First-principles data

We ran r²SCAN+rVV10 on Fe4SnSe3S2 in P-1 and found that its largest atomic magnetic moment is 2.95 μB and its magnetization is 0.00 T.
We ran r²SCAN+rVV10 on Ag4BrCl2F in Pmn21, no. 31 and found that its electron occupation of the 2p subshell per fluorine atom is 5.7 and its occupied F 2p band centre relative to the VBM is -3.58 eV.